Calculated properties

Within r²SCAN+rVV10, Ba<sub>4</sub>SnS<sub>5</sub> in I4/m is found to have a ¹¹⁹Sn quadrupole splitting of 0.23 mm/s.